r²SCAN run on NaYPd6O8 [Pm-3, cubic] finished: Im ε_inter at ħω = 3 eV = 9.8, Im ε_inter at ħω = 5 eV = 3.0
r²SCAN run on RhPd2Zn3 [P4/mmm, tetragonal] finished: Im ε_inter at ħω = 0.5 eV = 23, Im ε_inter at ħω = 0.75 eV = 23, Im ε_inter at ħω = 1 eV = 27, Im ε_inter at ħω = 1.25 eV = 26, Im ε_inter at ħω = 1.5 eV = 23, Im ε_inter at ħω = 2 eV = 16
r²SCAN run on Zr2RuPd [P4/mmm, tetragonal] finished: Im ε_inter at ħω = 3 eV = 11, Im ε_inter at ħω = 5 eV = 11
r²SCAN run on Sc2Pd5Ge [Pbam, orthorhombic] finished: Im ε_inter at ħω = 0.5 eV = 64, Im ε_inter at ħω = 0.75 eV = 34, Im ε_inter at ħω = 1 eV = 21, Im ε_inter at ħω = 1.25 eV = 19, Im ε_inter at ħω = 1.5 eV = 22, Im ε_inter at ħω = 2 eV = 21
r²SCAN run on Ag5Ga [C2/m, monoclinic] finished: Im ε_inter at ħω = 3 eV = 3.6, Im ε_inter at ħω = 5 eV = 3.8
r²SCAN run on CaLaPt10 [Pmmm, orthorhombic] finished: Im ε_inter at ħω = 0.5 eV = 83, Im ε_inter at ħω = 0.75 eV = 47, Im ε_inter at ħω = 1 eV = 52, Im ε_inter at ħω = 1.25 eV = 39, Im ε_inter at ħω = 1.5 eV = 30, Im ε_inter at ħω = 2 eV = 22
r²SCAN run on Y2Pt2Al [C2/c] finished: Im ε_inter at ħω = 3 eV = 8.0, Im ε_inter at ħω = 5 eV = 7.1
r²SCAN run on Mg2Pd4SnBi [R-3m, rhombohedral] finished: Im ε_inter at ħω = 0.5 eV = 43, Im ε_inter at ħω = 0.75 eV = 24, Im ε_inter at ħω = 1 eV = 15, Im ε_inter at ħω = 1.25 eV = 13, Im ε_inter at ħω = 1.5 eV = 9.5, Im ε_inter at ħω = 2 eV = 11
r²SCAN run on Y2RuIrZn [Imm2, orthorhombic] finished: Im ε_inter at ħω = 3 eV = 17, Im ε_inter at ħω = 5 eV = 6.1
r²SCAN run on Hf4ZnSnN2 [P-6m2] finished: Im ε_inter at ħω = 0.5 eV = 62, Im ε_inter at ħω = 0.75 eV = 35, Im ε_inter at ħω = 1 eV = 37, Im ε_inter at ħω = 1.25 eV = 41, Im ε_inter at ħω = 1.5 eV = 29, Im ε_inter at ħω = 2 eV = 17
r²SCAN run on MgCu2Au2 [C2/m] finished: Im ε_inter at ħω = 3 eV = 8.2, Im ε_inter at ħω = 5 eV = 4.3
r²SCAN run on Pd9Zn2Bi [P4/mmm, tetragonal] finished: Im ε_inter at ħω = 0.5 eV = 78, Im ε_inter at ħω = 0.75 eV = 52, Im ε_inter at ħω = 1 eV = 44, Im ε_inter at ħω = 1.25 eV = 38, Im ε_inter at ħω = 1.5 eV = 39, Im ε_inter at ħω = 2 eV = 26
r²SCAN run on Nb3NiAl3Si2 [P-62m, hexagonal] finished: Im ε_inter at ħω = 0.5 eV = 63, Im ε_inter at ħω = 0.75 eV = 48, Im ε_inter at ħω = 1 eV = 29, Im ε_inter at ħω = 1.25 eV = 32, Im ε_inter at ħω = 1.5 eV = 49, Im ε_inter at ħω = 2 eV = 16
r²SCAN run on Ca2LaY [P4mm, tetragonal] finished: Im ε_inter at ħω = 0.5 eV = 75, Im ε_inter at ħω = 0.75 eV = 56, Im ε_inter at ħω = 1 eV = 35, Im ε_inter at ħω = 1.25 eV = 30, Im ε_inter at ħω = 1.5 eV = 22, Im ε_inter at ħω = 2 eV = 14
r²SCAN run on BaMgZn2Si2 [P-3m1, trigonal] finished: Im ε_inter at ħω = 3 eV = 27, Im ε_inter at ħω = 5 eV = 5.8
r²SCAN+rVV10 run on Ba2VSe5 [Cm] finished: Im ε_inter at ħω = 0.5 eV = 0.88, Im ε_inter at ħω = 0.75 eV = 4.0, Im ε_inter at ħω = 1 eV = 4.3, Im ε_inter at ħω = 1.25 eV = 5.4, Im ε_inter at ħω = 1.5 eV = 4.4, Im ε_inter at ħω = 2 eV = 5.7
r²SCAN run on Sc4TiN4 [I4/m, tetragonal] finished: Im ε_inter at ħω = 3 eV = 3.3, Im ε_inter at ħω = 5 eV = 4.4
r²SCAN run on LaFeSn3 [I4mm, tetragonal] finished: Im ε_inter at ħω = 0.5 eV = 34, Im ε_inter at ħω = 0.75 eV = 29, Im ε_inter at ħω = 1 eV = 36, Im ε_inter at ħω = 1.25 eV = 37, Im ε_inter at ħω = 1.5 eV = 31, Im ε_inter at ħω = 2 eV = 23
r²SCAN run on CaCu4Al [Cmmm, orthorhombic] finished: Im ε_inter at ħω = 3 eV = 5.2, Im ε_inter at ħω = 5 eV = 4.8
r²SCAN run on LaCu5 [F-43m] finished: Im ε_inter at ħω = 0.5 eV = 124, Im ε_inter at ħω = 0.75 eV = 44, Im ε_inter at ħω = 1 eV = 24, Im ε_inter at ħω = 1.25 eV = 15, Im ε_inter at ħω = 1.5 eV = 8.3, Im ε_inter at ħω = 2 eV = 22
r²SCAN run on SrCaCu2Ge2 [P-3m1, trigonal] finished: Im ε_inter at ħω = 3 eV = 3.6, Im ε_inter at ħω = 5 eV = 5.4
r²SCAN run on ScTaGe [P4/nmm] finished: Im ε_inter at ħω = 3 eV = 16, Im ε_inter at ħω = 5 eV = 7.4
r²SCAN run on Pd5Ga2 [Pnma, orthorhombic] finished: Im ε_inter at ħω = 3 eV = 11, Im ε_inter at ħω = 5 eV = 6.2
r²SCAN run on Mg4NiBi [C2/c, monoclinic] finished: Im ε_inter at ħω = 0.5 eV = 36, Im ε_inter at ħω = 0.75 eV = 31, Im ε_inter at ħω = 1 eV = 31, Im ε_inter at ħω = 1.25 eV = 29, Im ε_inter at ħω = 1.5 eV = 28, Im ε_inter at ħω = 2 eV = 24